Simulation summary

1. MgCrO4 (Cmcm): DFT (PBE) volume of the conventional unit cell (Z = 4) 303.8 Å³, volume per atom 12.66 Å³
2. NaHF2 (R-3m, rhombohedral): SevenNet-0 (machine-learned potential) cell volume (hexagonal axes) 147.9 Å³, number of atoms in the cell 12
3. CuIn2 (Fm-3m, cubic): SevenNet-l3i5 (machine-learned potential) unit cell volume (Z = 4) 262.8 Å³
4. TiMnRu2 (P4/mmm, tetragonal): r2SCAN meta-GGA unit-cell volume 55.96 Å³, number of atoms in the cell 4
5. NaAcRe2O6 (Pmn21, orthorhombic): r2SCAN meta-GGA cell volume (20 atoms) 247.8 Å³
6. SnPt4S3Se7 (P3m1): GFN1-xTB (tight binding) unit-cell volume 270.0 Å³, number of atoms in the cell 15
7. Cs3Ir2O6 (R-3): r2SCAN meta-GGA cell volume V (hexagonal axes, Z = 6) 1309 Å³
8. Ti3Fe4Ga (P4/mmm, tetragonal): SCAN cell volume V 99.00 Å³, number of atoms in the cell 8
9. V2P4S13 (P-1, triclinic): r2SCAN+rVV10 conventional cell volume 885.0 Å³, number of formula units Z 2
10. RbCuTe (P63/mmc, hexagonal): r2SCAN+rVV10 volume of the unit cell 181.1 Å³, number of atoms in the cell 6
11. Mn2CoB2 (Cmmm, orthorhombic): r2SCAN meta-GGA unit cell volume (Z = 2) 91.80 Å³
12. Fr8Pd4SbAs3 (Imm2, orthorhombic): DFT (PBEsol) cell volume 1205 Å³, number of formula units Z 2